Calculated properties

CdGeIn₄O₈ [R3m, no. 160] / DFT (r2SCAN) / min. optical phonon freq. at Γ (imag. as negative): 77.25 cm^-1 / orientationally averaged electronic relative permittivity εr,∞: 5.123 / directionally averaged long-wavelength refractive index: 2.263
MgCd₄S₄Se [R3m, no. 160], +2.4% biaxial strain parallel to (112̄0), zero out-of-plane strain / DFT (r2SCAN) / min. optical phonon freq. at Γ (imag. as negative): 30.49 cm^-1
TaHf₂C₃ [I4/mmm, no. 139] / hybrid DFT (HSE06) / min. optical phonon freq. at Γ (imag. as negative): 143.2 cm^-1
AuZn2AlTe4 [I-42m] / DFT-PBEsol / min. optical phonon freq. at Γ (imag. as negative): 34.94 cm^-1
RaNa₄P₂ [R3̄m, no. 166] / PET-MAD-S 1.6+D3(BJ) (machine-learned potential) / min. optical phonon freq. at Γ (imag. as negative): 42.55 cm^-1
Ca₂PCl [R3̄m, no. 166] / DFT-PBEsol / min. optical phonon freq. at Γ (imag. as negative): 95.20 cm^-1 / orientationally averaged electronic relative permittivity εr,∞: 5.743 / linear CTE α_avg (300 K): 22.91 ppm/°C / in-plane (⊥ c) coefficient of linear thermal expansion at 300 K: 19.23 ppm/°C / linear expansion coefficient α∥c at 300 K: 30.29 ppm/°C / Gruneisen gamma at 300 K: 1.675
MgAgAs-type PtTiGe, -1.6% equibiaxial strain in (001) / PET-OMat-S (machine-learned potential) / min. optical phonon freq. at Γ (imag. as negative): 190.8 cm^-1
In3Al2P5 [I-4m2] / DFT-PBEsol / min. optical phonon freq. at Γ (imag. as negative): 55.57 cm^-1
Na₃PS₄ (sodium thiophosphate) [Pmn2₁, no. 31] / hybrid DFT (HSE06) / min. optical phonon freq. at Γ (imag. as negative): 39.93 cm^-1
Zr₂Hf [P6/mmm, no. 191], -1.5% biaxial strain parallel to (0001), zero out-of-plane strain / hybrid DFT (HSE06) / min. optical phonon freq. at Γ (imag. as negative): 118.3 cm^-1
Al₆WMoTi₄ [C2/m, no. 12] / PET-OMat-S (machine-learned potential) / min. optical phonon freq. at Γ (imag. as negative): 112.7 cm^-1
Na₂K₄AsP [P6̄m2, no. 187] / DFT (r2SCAN) / min. optical phonon freq. at Γ (imag. as negative): 60.54 cm^-1
Cu2Ga [P-3m1] / hybrid DFT (HSE06) / min. optical phonon freq. at Γ (imag. as negative): 65.20 cm^-1
NiAs-type scandium monotelluride [P6₃/mmc, no. 194] / DFT-PBEsol / min. optical phonon freq. at Γ (imag. as negative): 119.8 cm^-1
Y3Au2Zn [P4/mmm] / DFT-PBEsol / min. optical phonon freq. at Γ (imag. as negative): 50.01 cm^-1
Zr2Ag3 [P4/nmm] / DFT (r2SCAN) / min. optical phonon freq. at Γ (imag. as negative): 54.12 cm^-1